Pb1 Te2 (Pa-3) by r2SCAN+rVV10 => modulus of rigidity 6.4 GPa, Young's modulus E 18.1 GPa, Poisson's ratio σ 0.41, density ρ 6.77 g/cc, B 35.0 GPa, universal elastic anisotropy index 0.88
ThAs (Fm-3m) by r2SCAN+rVV10 => modulus of rigidity 51.6 GPa, Young's modulus E 134 GPa
Ni5 Pd1 Ta1 Te2 (C2/m) by r2SCAN => modulus of rigidity 33 GPa, Young's modulus E 91 GPa
Mn1 O3 Zn1 (R3c) by r2SCAN => modulus of rigidity 111 GPa, Young's modulus E 286 GPa
C8H18N2O12Se2V2 (P-1) by r2SCAN+U+rVV10 => modulus of rigidity 8.3 GPa, Young's modulus E 22.4 GPa, Poisson's ratio σ 0.35, density ρ 2.26 g/cc, B 21.8 GPa, universal elastic anisotropy index 6.1
F5 Rb1 Si1 (P-3m1) by r2SCAN+rVV10 => modulus of rigidity 8 GPa, Young's modulus E 19 GPa
Ir1 Nb1 Zn1 (P-62m) by r2SCAN => modulus of rigidity 76.0 GPa, Young's modulus E 204 GPa, Poisson's ratio σ 0.35, density ρ 12.7 g/cc, B 218 GPa, universal elastic anisotropy index 0.23
gibbsite (ATH) by r2SCAN+rVV10 => modulus of rigidity 28.3 GPa, Young's modulus E 74.1 GPa, Poisson's ratio σ 0.31, density ρ 2.51 g/cc, B 62.1 GPa, universal elastic anisotropy index 6.0; vs expt.: density 2.42 g/cm³ (gibbsite, X-ray density); Al(OH)3 (phase not stated): bulk modulus 49 GPa
Li13 Ni9 O22 (P-1) by r2SCAN => modulus of rigidity 76 GPa, Young's modulus E 191 GPa
Ag1 Cr4 Mg1 Se8 (F-43m) by r2SCAN => modulus of rigidity 16.9 GPa, Young's modulus E 47.0 GPa, Poisson's ratio σ 0.39, density ρ 5.27 g/cc, B 71.0 GPa, universal elastic anisotropy index 0.12
Mn1 Nb1 Si1 (P-62m) by r2SCAN => modulus of rigidity 109 GPa, Young's modulus E 267 GPa
Li4AlCr3O8 (P2/m) by r2SCAN+U => modulus of rigidity 94 GPa, Young's modulus E 232 GPa
Ca1 La1 Sn6 (P4/mmm) by r2SCAN => modulus of rigidity 25.9 GPa, Young's modulus E 66.9 GPa, Poisson's ratio σ 0.29, density ρ 6.82 g/cc, B 54.1 GPa, universal elastic anisotropy index 0.27
SrCaCu(PO4)2 (P-1) by r2SCAN+U => modulus of rigidity 37 GPa, Young's modulus E 96 GPa
Al22 C14 Mn3 (P2/c) by r2SCAN => modulus of rigidity 99 GPa, Young's modulus E 243 GPa
SnSe (P213) by r2SCAN => modulus of rigidity 8 GPa, Young's modulus E 18 GPa; vs expt.: SnSe (α, Pnma): shear modulus 16 GPa, Young's modulus 39 GPa